MgGa2GeO6 in #146 was studied in DFT-PBEsol, where its unit cell volume (hexagonal axes, 30 atoms) equals 291.6 Å³. Na14MnFeO9 in #143 was studied in PBE+U, where its unit cell volume equals 375.2 Å³ and its number of atoms in the cell equals 25. Within DFT-PBEsol, Mg2ZnP2 in #72 is found to have a unit cell volume of 356.5 Å³ and a number of formula units Z of 4. MgIn2Se2Te2 in #5 was studied in DFT-r2SCAN, where its unit cell volume (Z = 2) equals 456.0 Å³ and its volume per atom equals 32.57 Å³.